With r2SCAN+rVV10, we obtain for Pd3AuH2 (Cmmm) an average volume per atom of 11.1 Å^3/atom.